r²SCAN+rVV10 gives ThCu2Rb2Se4 (space group No. 12) an effective mass of electrons along the crystallographic b axis of 0.55 m_e, an electron effective mass along c of 0.58 m_e and a conduction-band effective mass along the bc-plane normal of 7.1 m_e.
r²SCAN predicts that LaAsO3 (space group No. 160) has a me* in the ab plane of 1.2 m_e and an electron effective mass along c of 0.92 m_e.